{"compound": "LaCl", "space_group": "R-3m", "method": "r2SCAN+rVV10", "remark": "the magnetic order is undecided", "max. atomic moment [Bohr magnetons]": 0.27, "magnetic polarization J [T]": 0.16, "unsigned degree of spin polarisation at E_F [%]": 63}